First-principles data

PBE+U predicts that Eu2Mo3Si4 in P2_1/c (remark: another spin order may be lower) has a total spin moment per formula unit of 13.79 μB. HSE06 hybrid DFT predicts that CrCo2PdN in P4/mmm (remark: another spin order may be lower) has a total magnetic moment of 6.63 μB/formula unit. r2SCAN+U gives MnRhO3 in R3 a total spin moment of 4.0 μB per formula unit. HSE06 hybrid DFT gives Al2GeTe in I-42d a magnetic moment of 0.00 μB/formula unit. HSE06 hybrid DFT gives Mg2B2O5 in P-1 a net magnetic moment of 0.00 μB/formula unit. r2SCAN meta-GGA predicts that V4SiC2 in Cmcm has a total spin moment of 0.00 μB/formula unit. r2SCAN+rVV10 predicts that Cu2GaTe3 in Cc has a total spin moment per formula unit of 0.00 μB. DFT (PBEsol) predicts that AcB6 in Pm-3m has a net magnetic moment of 0.00 μB per formula unit. r2SCAN meta-GGA gives NaMgRhH6 in F-43m a total moment μ_tot of 0.00 μB per formula unit. r2SCAN meta-GGA predicts that BaYS2 in R-3m has a net moment of 0.00 μB/formula unit. r2SCAN+rVV10 gives KSnF3 in R3c a total magnetic moment of 0.00 μB per formula unit. DFT-LDA gives Ge2V2O5 in P-3m1 (remark: another spin order may be lower) a net moment of 2.35 μB/formula unit. r2SCAN meta-GGA gives BaTi2As2O in P4/mmm a total spin moment of 0.00 μB/formula unit. r2SCAN+rVV10 predicts that Ge3As2P in C2/m has a net moment per formula unit of 0.00 μB. r2SCAN+rVV10 gives CsCuHfSe3 in Cmcm a total magnetic moment of 0.00 μB per formula unit. r2SCAN+U predicts that Mg15NiO16 in R-3m (remark: the magnetic order is undecided) has a magnetic moment of 2.00 μB per formula unit. MS-PBEl gives Ti3VO8 in Immm (remark: another spin order may be lower) a magnetic moment per formula unit of 1.00 μB. HSE06 hybrid DFT gives NbIrCo4 in F-43m a net magnetic moment of 7.89 μB per formula unit. r2SCAN+rVV10 gives SrCu2Si in P63/mmc a total moment μ_tot of 0.00 μB per formula unit. vdW-DF2 predicts that CdMnTe2 in R3m (remark: not the ground state) has a magnetic moment of 5.0 μB/formula unit. r2SCAN meta-GGA predicts that MnBe in Pm-3m has a total spin moment of 2.77 μB per formula unit. HSE06 hybrid DFT predicts that Fe10CoPd in P-1 (remark: another spin order may be lower) has a total magnetic moment of 31.49 μB/formula unit. r2SCAN+rVV10 gives Cu2CdO4 in P2/c a net moment m per formula unit of 0.00 μ_B. r2SCAN meta-GGA gives La4LuS4Cl in I4/m a magnetic moment per formula unit of 0.00 μB.